Simulation summary

Crystal; Space group; System; Functional; Result
CaNi2Sb; R-3m; -; DFT (r2SCAN); "unscreened intraband plasma energy 4.63 eV; minimum unscreened plasma energy over polarizations 1.88 eV; lowest plasmon energy 13.10 eV; solar absorptance of an opaque sample 46 %; light transmittance τv of a 10 nm layer 41 %; energy width ΔE of the hyperbolic window 0.50 eV"
niobium arsenide (NbAs); I41md; at T = 300 K; DFT (r2SCAN); "cubic anharmonicity of the forces at classical thermal amplitudes as a percentage of the harmonic term 13; percent 4-phonon contribution to τ⁻¹ of heat-carrying phonons 8; off-diagonal contribution to lattice thermal conductivity in percent 0.00"
α-silicon nitride; -; native Si interstitial (Si_{i}); r2SCAN with HSE06 band edges; "zero-phonon line for electron capture in charge state +2 3.29 eV; Franck–Condon relaxation energy on electron trapping by the +2 charge state 0.80 eV; mean phonon energy ħω for electron capture at q = +2 70 meV; lower limit of the Huang-Rhys parameter for electron capture at q = +2 11.3; classical electron capture barrier for charge state +2 1.95 eV; PL peak position for radiative electron capture by the +2 charge state 2.50 eV"
La3Ag2In4; C2/m; -; DFT (r2SCAN); "mean Bader basin volume V_Bader of La 24.9 Å³; mean Bader basin volume V_Bader of Ag 27.0 Å³; mean Bader basin volume V_Bader of In 29.0 Å³"
Gd2CN2O2; P-3m1; +1.6% biaxial strain in the (0001) plane; DSH; calculated band gap 5.73 eV
HfSe; P4/nmm; -; DFT (r2SCAN); magnetic moment 0.00 μ_B/atom
C21H17N; P-1; -; hybrid DFT (HSE06); calculated band gap 2.84 eV
Y2O2(SeO4); I41/acd; -; DFT (r2SCAN); "B/G 2.15; vl 6.30 km/s; transverse sound velocity 3.37 km/s; mean sound velocity vm 3.77 km/s; Debye temperature (ΘD) 482 K; minimum lattice thermal conductivity 1.3 W/(m·K)"